Computed values

When Mn6OF11 [Cm, monoclinic] is calculated with r²SCAN+U, the mean Bader basin volume (Mn) is 9.8 Å³, the mean Bader basin volume (O) is 15.0 Å³ and the mean Bader basin volume (F) is 14.2 Å³.
When Sn3GeSi [R3m] (+3.6% shear strain between [1-100] and [0001]) is calculated with GFN1-xTB (tight binding), the lowest optical phonon at the zone centre (negative if imaginary) is 20.11 cm⁻¹.
When RuI2Cl [Amm2] is calculated with r²SCAN+rVV10, the mean Bader charge (Ru) is 0.67 e, the mean Bader charge (I) is -0.12 e and the mean Bader charge (Cl) is -0.44 e.
When Mg2Pt3Zn4 [C2/m] is calculated with DFT-r2SCAN, the unscreened plasma energy of free electrons is 6.25 eV, the least unscreened plasma energy over polarisations is 5.94 eV, the lowest plasmon is 15.26 eV, the plasmonic quality −ε1/ε2 at 633 nm is 0.45, the sunlight absorbed by an opaque piece is 33 % and the daylight through a 10 nm film is 30 %.
When ScHf2Al3 [Imma, orthorhombic] is calculated with DFT-r2SCAN, the resistivity times mean free path along worst axis is 16.7 ×10⁻¹⁶ Ω m² and the spin polarisation of current is 20 %.
When BaZn2(AsO4)2 [R-3, rhombohedral] is calculated with DFT-r2SCAN, the mean phonon frequency (Ba) is 76 cm-1, the mean phonon frequency (Zn) is 175 cm-1, the mean phonon frequency (As) is 329 cm-1 and the mean phonon frequency (O) is 448 cm-1.
When YIrSi [Pnma, orthorhombic] is calculated with the RPA on formation and cohesion (on r²SCAN's orbitals), the cohesive energy by the RPA is 6.42 eV per atom and the formation energy by the RPA is -1.094 eV per atom.
We ran r²SCAN+rVV10 on Sr3SnCl8 [I4/mmm, tetragonal] and found that its density is 3.32 g/cm³, its energy above competing phases is 25 meV/atom and its cohesive energy is 4.13 eV/atom.
When Hf2InN [R-3m, rhombohedral] is calculated with DFT-PBEsol, the density of states within about 0.2 eV of the Fermi level is 0.361 states/eV per atom, the mean Fermi velocity is 4.527 10⁵ m/s, the shear modulus (Hill average) is 84.70 GPa, the Young's modulus (Hill average) is 214.5 GPa, the elastic constant C11 is 287.9 GPa and the elastic constant C12 is 71.61 GPa.
When a random alloy of SrGa3.6Al0.4O7 [C2/c] is calculated with DFT-HSE06, the calculated band gap with spin-orbit coupling is 4.47 eV and the calculated gap bowing is 0.12 eV.
We ran DFT-r2SCAN on MgRhBi [F-43m] and found that its colour CIELAB (L*) is 74, its colour CIELAB (a*) is -3, its colour CIELAB (b*) is 13 and its colour CIELAB (C*) is 13.
We ran r²SCAN and HSE06 on Ca4Ru6O19 [I23, cubic] and found that its static dielectric constant is 24.5.
When Zr5Si3 [I4/mcm, tetragonal] is calculated with DFT-r2SCAN, the permittivity at 633 nm (ε1) is 2.9 and the permittivity at 633 nm (ε2) is 14.
We ran DFT-r2SCAN on Li2Sr2Mg15 [R-3m, rhombohedral] and found that its magnetic moment is 0.00 μB per atom.
When La on Hf's site next to Ta on Hf's site in HfZrO4 [Pc] (an ordered alloy) is calculated with PBE0 (remark: some electrons of La_Hf–Ta_Hf(-3) may be the host's own), the binding energy (positive if they attract) (La_Hf(-1) + Ta_Hf(-2) → La_Hf–Ta_Hf(-3)) is 0.05 eV.
When MgVN2 [P6_3/mmc, hexagonal] (cell parameters taken from MgMoN2) is calculated with MS2, the density of states within about 0.2 eV of the Fermi level is 0.149 states/eV per atom, the spin polarisation near the Fermi level is -67.25 % and the largest spin moment on one atom is 0.932 μB.
We ran DFT-r2SCAN on GaAlO3 [Pna21] and found that its electron mass (along c) is 0.34 m_e, its electron mass (along a) is 0.34 m_e and its electron mass (along b) is 0.34 m_e.
When K2PdSe2 [Immm, orthorhombic] is calculated with r²SCAN+rVV10 and r²SCAN, the electron Frohlich coupling is 1.49, the electron polaron binding is 31 meV, the electron polaron mass is 0.76 m_e and the mean longitudinal polar phonon is 20 meV.
We ran DFT-r2SCAN on M'-type TbTaO4 (absolute temperature 600 K) and found that its lattice thermal conductivity is 3.8 W/(m K), its isotopically pure lattice thermal conductivity is 3.8 W/(m K), its lattice thermal conductivity in 100 nm grains is 3.0 W/(m K), its lattice thermal diffusivity is 1.2 mm²/s, its isochoric heat capacity is 3.10 MJ/(m³ K) and its heat capacity weighted anharmonic linewidth percent of frequency is 4.1.
When La3Ag7Si4 [C2/m, monoclinic] is calculated with DFT-r2SCAN, the colour CIELAB (L*) is 77, the colour CIELAB (a*) is 0.00, the colour CIELAB (b*) is 2 and the colour CIELAB (C*) is 2.
We ran r²SCAN+rVV10 on Cs3RbRh2O6 [C2/m, monoclinic] and found that its calculated band gap is 0.61 eV.
When the (110) surface of alpha-FeSO4 (terminated by O over S and 2 O) is calculated with r²SCAN+U, the calculated gap at face is 3.14 eV.
We ran DFT-PBEsol on Rb2K4SbBi [P-6m2, hexagonal] and found that its shear modulus (Hill average) is 4.79 GPa, its Young's modulus (Hill average) is 12.62 GPa, its elastic constant C11 is 20.13 GPa, its elastic constant C12 is 12.72 GPa and its elastic constant C13 is 2.70 GPa.
We ran r²SCAN+U on BeFeSiO4 [R3, rhombohedral] and found that its bulk modulus is 155 GPa.